Simulation summary

We ran r2SCAN+rVV10 on RbSmS2 (R-3m) and found that its mean Rb on-site force constant is 39 N/m, its mean Sm on-site force constant is 131 N/m and its mean S on-site force constant is 91 N/m. We ran r2SCAN+rVV10 on PbTiO3 (R-3) and found that its mean Pb on-site force constant is 151 N/m, its mean Ti on-site force constant is 310 N/m and its mean O on-site force constant is 189 N/m. We ran r2SCAN on Cu2MnGeTe2S2 (C2) and found that its mean Cu on-site force constant is 63 N/m, its mean Mn on-site force constant is 90 N/m, its mean Ge on-site force constant is 177 N/m, its mean Te on-site force constant is 123 N/m and its mean S on-site force constant is 135 N/m. When open-framework Si (Si24) (Cmcm) is calculated with r2SCAN, the mean Si on-site force constant is 219 N/m. We ran r2SCAN on AgAsO4 (C2/c) and found that its mean Ag on-site force constant is 403 N/m, its mean As on-site force constant is 687 N/m and its mean O on-site force constant is 265 N/m. We ran r2SCAN+U on monoclinic FeNbO4 (P2/c) and found that its mean Fe on-site force constant is 221 N/m, its mean Nb on-site force constant is 464 N/m and its mean O on-site force constant is 214 N/m. When CuScS2 (P3m1) is calculated with r2SCAN, the mean Cu on-site force constant is 64 N/m, the mean Sc on-site force constant is 123 N/m and the mean S on-site force constant is 139 N/m. When SrGeF (R-3m) is calculated with r2SCAN, the mean Sr on-site force constant is 93 N/m, the mean Ge on-site force constant is 126 N/m and the mean F on-site force constant is 63 N/m. When ScZr2 (Cmcm) is calculated with r2SCAN, the mean Sc on-site force constant is 84 N/m and the mean Zr on-site force constant is 102 N/m. We ran r2SCAN on La2Zr2O5Se2 (I4/mmm) and found that its mean La on-site force constant is 159 N/m, its mean Zr on-site force constant is 357 N/m, its mean O on-site force constant is 168 N/m and its mean Se on-site force constant is 106 N/m. When TlScSe2 (R-3m) is calculated with r2SCAN+rVV10, the mean Tl on-site force constant is 27 N/m, the mean Sc on-site force constant is 106 N/m and the mean Se on-site force constant is 88 N/m. We ran r2SCAN on BaAgPdF6 (P1) and found that its mean Ag on-site force constant is 30 N/m, its mean Ba on-site force constant is 105 N/m, its mean Pd on-site force constant is 479 N/m and its mean F on-site force constant is 94 N/m. We ran r2SCAN on AuIn3O6 (P-1) and found that its mean Au on-site force constant is 481 N/m, its mean In on-site force constant is 233 N/m and its mean O on-site force constant is 200 N/m. We ran r2SCAN on La2MgPdO6 (P21/c) and found that its mean La on-site force constant is 176 N/m, its mean Mg on-site force constant is 180 N/m, its mean Pd on-site force constant is 616 N/m and its mean O on-site force constant is 177 N/m. When double perovskite La2NiMnO6 (P21/c) is calculated with r2SCAN+U, the mean La on-site force constant is 174 N/m, the mean Ni on-site force constant is 227 N/m, the mean Mn on-site force constant is 458 N/m and the mean O on-site force constant is 173 N/m. We ran r2SCAN on RaN2 (C2/c) and found that its mean Ra on-site force constant is 91 N/m and its mean N on-site force constant is 337 N/m. We ran r2SCAN on K3BiO4 (P-1) and found that its mean K on-site force constant is 44 N/m, its mean Bi on-site force constant is 483 N/m and its mean O on-site force constant is 139 N/m. We ran r2SCAN on TbMn2Si2 (I4/mmm) and found that its mean Tb on-site force constant is 117 N/m, its mean Mn on-site force constant is 144 N/m and its mean Si on-site force constant is 157 N/m. When L12 Fe3Ge is calculated with r2SCAN, the mean Fe on-site force constant is 151 N/m and the mean Ge on-site force constant is 155 N/m. We ran r2SCAN on metavariscite AlPO4·2H2O and found that its mean Al on-site force constant is 324 N/m, its mean H on-site force constant is 256 N/m, its mean P on-site force constant is 1044 N/m and its mean O on-site force constant is 451 N/m. We ran r2SCAN on RbK2Zn2F7 (I4/mmm) and found that its mean Rb on-site force constant is 63 N/m, its mean K on-site force constant is 44 N/m, its mean Zn on-site force constant is 174 N/m and its mean F on-site force constant is 80 N/m. When KBC4N4 (I41/a) is calculated with r2SCAN, the mean K on-site force constant is 24 N/m, the mean B on-site force constant is 502 N/m, the mean C on-site force constant is 833 N/m and the mean N on-site force constant is 654 N/m. We ran r2SCAN on Sr3AgSbO6 (R-3c) and found that its mean Ag on-site force constant is 74 N/m, its mean Sr on-site force constant is 113 N/m, its mean Sb on-site force constant is 565 N/m and its mean O on-site force constant is 156 N/m. When ordered Mg0.5Cd0.5Te (P3m1) is calculated with r2SCAN+rVV10, the mean Mg on-site force constant is 80 N/m, the mean Cd on-site force constant is 78 N/m and the mean Te on-site force constant is 97 N/m. We ran r2SCAN on GdNiSb (F-43m) and found that its mean Gd on-site force constant is 147 N/m, its mean Ni on-site force constant is 76 N/m and its mean Sb on-site force constant is 136 N/m. When K2Zr(IO3)6 (R-3) is calculated with r2SCAN, the mean K on-site force constant is 28 N/m, the mean Zr on-site force constant is 344 N/m, the mean I on-site force constant is 591 N/m and the mean O on-site force constant is 213 N/m. When Cu2O3 (R-3c) is calculated with r2SCAN, the mean Cu on-site force constant is 286 N/m and the mean O on-site force constant is 194 N/m. We ran r2SCAN+U on ScWMoO6 (P-31c) and found that its mean Sc on-site force constant is 257 N/m, its mean W on-site force constant is 610 N/m, its mean Mo on-site force constant is 294 N/m and its mean O on-site force constant is 228 N/m. When LaCuS2 (P21/c) is calculated with r2SCAN, the mean La on-site force constant is 123 N/m, the mean Cu on-site force constant is 51 N/m and the mean S on-site force constant is 106 N/m. When Ba6AsP3 (R3) is calculated with r2SCAN+rVV10, the mean Ba on-site force constant is 60 N/m, the mean As on-site force constant is 61 N/m and the mean P on-site force constant is 64 N/m. We ran r2SCAN+rVV10 on ZnMnGa4Se8 (C2) and found that its mean Zn on-site force constant is 95 N/m, its mean Mn on-site force constant is 110 N/m, its mean Ga on-site force constant is 158 N/m and its mean Se on-site force constant is 134 N/m. We ran r2SCAN+rVV10 on K3Pb2PaS6 (C2/m) and found that its mean K on-site force constant is 38 N/m, its mean Pb on-site force constant is 60 N/m, its mean Pa on-site force constant is 250 N/m and its mean S on-site force constant is 81 N/m.